DFT results

1. monoclinic Bi25MnO40 [#5]: r2SCAN+U energy above hull (E_hull) 13 meV per atom, crystal density 9.02 g cm⁻³, formation energy with SOC -1.216 eV/atom
2. RuB2-type OsB2: RPBE shear modulus of a randomly oriented polycrystal 164 GPa, polycrystalline Young's modulus E 416 GPa, Poisson's ratio of a randomly oriented polycrystal 0.270, elastic constant C11 520 GPa, elastic constant C12 171 GPa, elastic constant C13 121 GPa [expt.: Young's modulus 410 GPa]
3. triclinic NdMoO4Br [#2], point defect Se_Br, site 2i at 0.24 0.03 0.48: r2SCAN with HSE06 band edges number of singly occupied orbitals in the +2 charge state 1, number of singly occupied orbitals in the +1 charge state 0.00, number of singly occupied orbitals in the 0 charge state 1, number of singly occupied orbitals in the -1 charge state 0.00
4. orthorhombic Y2NiRhAl [#44]: DFT (r2SCAN) volume 19.4 Å^3/atom
5. P63mc CdBr2(0001) [4H polytype] on P-31m CaSb2O6(10-11): r2SCAN+rVV10 with HSE06 band edges valence band offset ΔE_v (positive if lower in CaSb2O6) 0.741 eV, conduction band offset ΔE_c (positive if lower in CaSb2O6) -0.175 eV
6. hexagonal Ti2RhPtPb2 [#187], on the lattice of Ti2RhPtAl2: hybrid DFT (HSE06) electronic density of states near the Fermi level (within about 0.2 eV) 0.452 states/eV per atom
7. rhombohedral Li5Tl2 [#166]: DFT (r2SCAN) D(E_F) with spin-orbit interaction 0.33 per eV per atom
8. PtSi(110)/Si(111) contact with S dopant atoms on interfacial Si sites, 1.3×10¹⁴ per cm²: DFT (r2SCAN) (remark: another sort of site lies lower; an idealized interface; this method failed its lab check) electron SBH 0.31 eV, p-type Schottky barrier height 0.46 eV
9. tetragonal NiAu2In [#123]: PET-OMat-S (machine-learned potential) formation energy from the elements -0.09 eV/atom
10. monoclinic Zn4CrSe5 [#8]: DFT (r2SCAN) crystal density 5.10 g cm⁻³
11. rhombohedral Na4CrRh3S8 [#166]: DFT (r2SCAN) density of states effective mass for electrons 0.89 mₑ, effective density of states at the conduction band edge at room temperature 2.1e+19 cm^-3, energy offset of the next same-spin conduction band 0.05 eV, effective mass (holes) 3.1 mₑ, m*_DOS,h 6.5 mₑ, effective density of states for holes at room temperature 4.2e+20 cm^-3
12. fcc Fe [#225]: DFT (r2SCAN) crystal density 7.64 g cm⁻³ [expt.: density 7.65 g/cm³ (γ, fcc, high-temperature phase)]
13. antifluorite Be2Si: DFT-PBEsol magnetic moment per atom 0.00 Bohr magnetons per atom
14. PrVGe3 [P63/mmc], (0001) surface, ending in PrGe3 over V and, on the other side, ending in V over PrGe3: DFT (r2SCAN) γ_avg 1.27 J/m^2, average tensile surface stress (τ_11 + τ_22)/2 -0.1 N/m
15. orthorhombic Ca5Mg2Ni2 [#64]: DFT (r2SCAN) product of resistivity and electron mean free path along the least favourable axis 33.2 ×10⁻¹⁶ Ω m²
16. orthorhombic Ca2Pd5Sn3 [#36], 119Sn Mössbauer spectrum: DFT (r2SCAN) average isomer shift relative to CaSnO3 or SnO2 1.76 mm/s
17. tetragonal Li2PtAu5 [#139]: DFT (r2SCAN) free-carrier plasma frequency 6.05 eV, RMS Fermi velocity 9.96 ×10⁵ m/s, ρ·λ 14.4 ×10⁻¹⁶ Ω m², smallest intraband plasma frequency 6.01 eV, maximum plasma frequency 6.12 eV, figure of merit ρλ along the optimal transport axis 14.4 ×10⁻¹⁶ Ω m²
18. NiSb2 (101) (Pnnm)/TeO3 (12-32) (R-3c) stack: r2SCAN+rVV10 (remark: this method failed a lab check: work of separation) ideal work of separation (W_sep) 1.59 J/m^2
19. monoclinic WSb2O6 [#4]: r2SCAN shifted to the HSE06 gap computed onset energy in excess of the band gap E_g 0.54 eV, direct absorption onset at α = 10 μm⁻¹ 3.55 eV, direct-transition absorption coefficient α(589 nm) 0.00 per μm, limiting efficiency of a 0.5-micrometre-thick solar cell based on the direct absorption spectrum 3.9 %
20. tetragonal CaYMgAg [#99]: DFT (r2SCAN) principal component of the electric field gradient at the calcium site -0.49 ×10²¹ V/m², EFG asymmetry (Ca) 0.00, Ca quadrupolar coupling constant C_Q (absolute value) 0.488 MHz, highest nuclear quadrupole resonance frequency of calcium 0.105 MHz, principal component of the electric field gradient at the yttrium site 2.13 ×10²¹ V/m², EFG asymmetry (Y) 0.00
21. orthorhombic YCu5S4 [#71]: DFT (r2SCAN) density of states effective mass for electrons 0.13 mₑ, effective density of states at the conduction band edge at room temperature 1.2e+18 cm^-3, CB1–CB2 separation 0.82 eV, effective mass (holes) 0.54 mₑ, m*_DOS,h 1.7 mₑ, effective density of states for holes at room temperature 5.4e+19 cm^-3
22. monoclinic K4Ac3CdO8 [#12]: hybrid DFT (HSE06) max abs(m) in O atomic spheres 0.25 μ_B
23. monoclinic Mg5ZnO6 [#12], point defect Co_Mg, site 2a at 0 0 0: r2SCAN with HSE06 band edges (remark: further charges may be stable) ZPL energy for hole capture by the -1 charge state 4.45 eV, relaxation energy E_rel (hole capture, initial charge -1) 1.12 eV, average vibrational quantum for hole capture by a center of charge -1 77 meV, lower-bound Huang-Rhys factor for capture of a hole by the defect with charge -1 14.6, classical barrier for nonradiative hole capture in charge state -1 2.48 eV, emission peak energy for radiative hole capture in charge state -1 3.33 eV
24. cuprite Cu2O, aluminum hopping between interstitial positions, q = +1: hybrid DFT (HSE06) (remark: The r2SCAN search in the smaller supercell gave a path whose top lies 0.6 eV above this path's highest saddle in that same cell; r2SCAN's barrier changed by +0.35 eV from the smaller supercell to the larger, so it may not be converged in the cell's size; In r2SCAN a form with the displaced host atom further from the guest, or the host further rearranged, lies up to 0.2 eV below the lowest compact form) 3D migration barrier 0.84 eV
25. Ca2MnRh3As4 [P-4m2]: DFT (r2SCAN) volume 18.3 Å^3/atom
26. monoclinic Na2AcNpCl8 [#10]: r2SCAN+rVV10 computed lowest direct bandgap 1.92 eV
27. trigonal Pd3AgCu2 (10-10) [#164], 9.4 Å film: r2SCAN+SOC work function φ 4.75 eV
28. AcBi3S6 [P21/m], Eu on Bi's site, site 2e at 0.81 0.25 0.52: hybrid DFT (HSE06) (-/0) defect level above the top of the valence band 0.91 eV, (-/0) defect level below the bottom of the conduction band 1.13 eV
29. tetragonal Zr3SiO8 [#121]: DFT (r2SCAN) max. k_t² 11.6 %, maximum longitudinal piezoelectric stress coefficient 2.62 C/m², highest e31,f of a substrate-clamped film 9.99 C/m², largest g_33 over all crystal orientations 208.5 mV m/N, (e31,f²/ε)_max 162.0 GPa, hydrostatic charge constant (d_h) 0.0 pC/N
30. tetragonal Na6AuBr8 [#139]: r2SCAN+rVV10 mean Bader basin volume V_Bader of Na 9.4 Å3, mean Bader basin volume V_Bader of Au 21.9 Å3, mean Bader basin volume V_Bader of Br 40.1 Å3
31. monoclinic C4H4KN3O5 [#14]: r2SCAN+rVV10 average Bader charge of K 0.90 e, average Bader charge of C 1.12 e, average Bader charge of O -1.25 e, average Bader charge of N -0.54 e, average Bader charge of H 0.62 e
32. CdP2 [Pna21], at 2 GPa: vdW-DF-cx electron effective mass 0.49 mₑ